Computed values

Formula & Symmetry & Theory & Result \\
\hline
tetragonal BeGeRu & P4/nmm, no. 129 & DFT-r2SCAN & volume of the conventional unit cell 74.52 Å³; number of atoms in the cell 6; volume per atom 12.42 Å³ \\
triclinic Mo₆Nb₃Si₄V₃ & P1, no. 1 & DFT-HSE06 & volume of the conventional unit cell (Z = 1) 230.3 Å³ \\
monoclinic Cr₂Fe₂O₉ & C2/m, no. 12 & r2SCAN+U & volume of the conventional unit cell (Z = 2) 527.8 Å³ \\
CsTlPb2Cl6 & R3 & PET-MAD-S 1.6 (machine-learned potential) & volume of the conventional unit cell (hexagonal axes) 1049 Å³; number of formula units Z 3 \\
AlB2-type HfB2 & P6/mmm & PET-OMAD-S (machine-learned potential) & volume of the conventional unit cell (3 atoms) 29.26 Å³ \\
cubic AgBr₄Na₃ & Pm-3m, no. 221 & r2SCAN+rVV10 & volume of the conventional unit cell (8 atoms) 199.4 Å³ \\
NiFe & R-3m & DFT-PBE & volume of the conventional unit cell (hexagonal axes) 67.91 Å³; number of formula units Z 3 \\
hexagonal FeGeHf & P-62m, no. 189 & PET-OMat-S (machine-learned potential) & volume of the conventional unit cell 138.8 Å³; number of atoms in the cell 9 \\
Sc5Th2Zr3C3N7 & Cm & DFT-r2SCAN & volume of the conventional unit cell (Z = 2) 534.8 Å³; volume per atom 13.37 Å³ \\
tetragonal HfRu₂Y & P4/mmm, no. 123 & HSEsol & volume of the conventional unit cell (Z = 1) 70.25 Å³ \\
monoclinic Br₆K₂V & C2/m, no. 12 & DFT-r2SCAN & volume of the conventional unit cell 554.2 Å³; number of atoms in the cell 18 \\
orthorhombic GdCmS₃ & Pnma, no. 62 & DFT-r2SCAN & volume of the conventional unit cell (20 atoms) 451.6 Å³ \\
tetragonal CuInO₂ & P4mm, no. 99 & SevenNet-0 (machine-learned potential) & volume of the conventional unit cell 55.27 Å³; number of formula units Z 1 \\
monoclinic CNZr₂ & C2/m, no. 12 & DFT-PBEsol & volume of the conventional unit cell 196.6 Å³; number of atoms in the cell 16 \\
trigonal AlAs₄Ga₃ & P3m1, no. 156 & DFT-PBEsol & volume of the conventional unit cell 184.0 Å³; number of formula units Z 1 \\
fluorite-type AmO₂ & - & DFT-r2SCAN & volume of the conventional unit cell 155.1 Å³; number of formula units Z 4; volume per atom 12.93 Å³ \\
hexagonal AsPdZn & P-62m, no. 189 & DFT-r2SCAN & volume of the conventional unit cell (Z = 3) 146.1 Å³ \\
rhombohedral CuMgSe₂ & R3m, no. 160 & RPBE & volume of the conventional unit cell (hexagonal axes, 12 atoms) 308.0 Å³ \\
tetragonal AlN₂V & P-4m2, no. 115 & DFT-PBEsol & volume of the conventional unit cell 43.23 Å³; number of formula units Z 1 \\
Na3LiBrCl3 & R3m & PET-OMat-S (machine-learned potential) & volume of the conventional unit cell (hexagonal axes) 698.5 Å³; number of formula units Z 3 \\
Re3H & R-3c & revTPSS & volume of the conventional unit cell (hexagonal axes) 271.7 Å³; number of atoms in the cell 24 \\
rhombohedral AlAs₅Ga₆P₂ & R3m, no. 160 & DFT-PBEsol & volume of the conventional unit cell (hexagonal axes) 922.1 Å³; number of formula units Z 3; volume per atom 21.95 Å³ \\
hexagonal AuCsHg & P6₃/mmc, no. 194 & DFT-r2SCAN & volume of the conventional unit cell (6 atoms) 214.1 Å³ \\
orthorhombic O₃PtSr & Cmcm, no. 63 & r2SCAN+D3(BJ) & volume of the conventional unit cell 246.6 Å³; number of atoms in the cell 20 \\
orthorhombic Au₃Cu₃Sn₂ & Pmm2, no. 25 & DFT-PBEsol & volume of the conventional unit cell 132.5 Å³; number of formula units Z 1; volume per atom 16.56 Å³ \\
Sr4SeTe3 & Cmmm & vdW-DF-cx & volume of the conventional unit cell (16 atoms) 556.0 Å³ \\
monoclinic B₄Co₃Ru & Pm, no. 6 & DFT-r2SCAN & volume of the conventional unit cell (Z = 1) 65.36 Å³ \\
monoclinic FeNi₁₀Pt & C2/m, no. 12 & EAM (force field) & volume of the conventional unit cell 264.5 Å³; number of formula units Z 2 \\
rhombohedral F₉H₃LiP & R3, no. 146 & DFT-r2SCAN & volume of the conventional unit cell (hexagonal axes) 457.4 Å³; number of atoms in the cell 42 \\
monoclinic AsBiCs₂Pd & P2₁/m, no. 11 & DFT-r2SCAN & volume of the conventional unit cell (Z = 2) 379.1 Å³ \\
tetragonal Pt₆SbSi & P4/mmm, no. 123 & TM & volume of the conventional unit cell 123.1 Å³; number of atoms in the cell 8 \\
Li2CuSn2 & I41/amd & PET-OMat-S (machine-learned potential) & volume of the conventional unit cell (Z = 4) 382.3 Å³ \\